[r²SCAN] V3CrB8 [P6/mmm]: unit cell volume = 93.20 Å³, number of formula units Z = 1
[PET-MAD-S 1.6+D3(BJ) (machine-learned potential)] avogadrite (potassium fluoborate): volume of the unit cell = 314.6 Å³, number of formula units Z = 4
[MS0] In2Ga2N3As [R3m]: unit cell volume (hexagonal axes) = 387.7 Å³, number of formula units Z = 3
[r2SCAN+rVV10] ScGeSe3 [R-3]: cell volume (hexagonal axes, 30 atoms) = 744.9 Å³
[r²SCAN] MoP4 [C2/c]: cell volume (Z = 4) = 325.7 Å³, volume per atom = 16.29 Å³
[r²SCAN] W7Co [Cmmm]: cell volume = 246.9 Å³, number of formula units Z = 2
[SevenNet-0 (machine-learned potential)] W2ZnC [R-3m] (remark: doubtful: it relaxed to a cell whose proportions differ from the given one's by over 8%): unit cell volume (hexagonal axes, Z = 3) = 161.7 Å³
[GGA-PBE] HfZrRe2Si2 [Pm]: cell volume = 288.4 Å³, number of formula units Z = 3, volume per atom = 16.02 Å³